First-principles data

- MgCoMnF$_{6}$ in No. 163: r2SCAN+U unit-cell volume (Z = 2) 212.0 Å³
- VNi$_{6}$Si in No. 123: MACE-MPA-0 (machine-learned potential) conventional cell volume 88.02 Å³, number of formula units Z 1, volume per atom 11.00 Å³
- W$_{2}$PtPd$_{3}$ in No. 25: hybrid DFT (HSE06) unit-cell volume 88.66 Å³, number of atoms in the cell 6, volume per atom 14.78 Å³
- Ca$_{2}$Cu$_{3}$Ga in No. 194: DFT (PBEsol) cell volume V (Z = 2) 206.7 Å³
- IrCuZnSn in No. 119: DFT (LDA) unit cell volume 114.6 Å³, number of atoms in the cell 8
- Mo$_{2}$PTe$_{2}$ in No. 166: PBE+D3(BJ) volume of the unit cell (hexagonal axes, Z = 3) 313.9 Å³
- SbTe$_{4}$ in No. 124: SCAN conventional cell volume 318.9 Å³, number of formula units Z 2
- protoenstatite (MgSiO$_{3}$): MACE-MPA-0 (machine-learned potential) cell volume (40 atoms) 446.9 Å³
- K3GeF7 in P4/mbm: DFT (r2SCAN) cell volume V 337.3 Å³, number of formula units Z 2
- Hf3Si4C7 in R3m: DFT (PBEsol) unit-cell volume (hexagonal axes) 526.2 Å³, number of atoms in the cell 42, volume per atom 12.53 Å³
- YAlGe in P21/m: N12 conventional cell volume (6 atoms) 117.3 Å³
- MoNiSi$_{2}$ in No. 129: PET-OMat-S (machine-learned potential) unit cell volume 105.2 Å³, number of formula units Z 2, volume per atom 13.16 Å³
- AuAg2Sn in Fm-3m: DFT (PBE) conventional cell volume 314.5 Å³, number of atoms in the cell 16
- MnCo$_{5}$Ga$_{4}$ in No. 123: DFT (r2SCAN) unit cell volume (10 atoms) 117.0 Å³, volume per atom 11.70 Å³
- Y$_{2}$HfTiO$_{7}$ in No. 8: MACE-MPA-0 (machine-learned potential) conventional cell volume 573.7 Å³, number of formula units Z 4
- SrSn3 in R-3m: DFT (r2SCAN) conventional cell volume (hexagonal axes) 1425 Å³, number of formula units Z 12